We ran DFT-HSE06 on the (0 0 1) surface plane of alpha-lanthanum scandium borate (outermost layer 2 O, subsurface Sc, from the bulk band edges) and found that its surface electron affinity is 1.47 eV.